Calculated properties

At the ensemble Monte Carlo (on r2SCAN's valleys corrected by HSE06) level, strontium thioaluminate in R-3m shows a (v_peak − vd(2E_peak))/v_peak for electrons of 32 %, a peak electron drift velocity of 1.507 10⁷ cm/s, an applied field needed to bring electrons to 90% of their highest drift velocity of 110 kV/cm, a longitudinal electron mobility (∥ E, Monte Carlo) of 180 cm2/V·s, a threshold field Eth for peak electron velocity of 150 kV/cm and a mean electron energy ⟨E⟩ (F = 100 kV/cm) of 0.081 eV.
At the ensemble Monte Carlo (on r2SCAN's valleys corrected by HSE06) level, cubic boron monoarsenide in F-43m (remark: with couplings borrowed from higher states) shows a (v_peak − vd(2E_peak))/v_peak for electrons of 4 %, a peak electron drift velocity of 1.02 10⁷ cm/s, an applied field needed to bring electrons to 90% of their highest drift velocity of 33 kV/cm, a longitudinal electron mobility (∥ E, Monte Carlo) of 1000 cm2/V·s, a mean electron energy ⟨E⟩ (F = 100 kV/cm) of 0.313 eV and a mean electron velocity over the first 50 nm of travel (E = 100 kV/cm) of 1.43 10⁷ cm/s.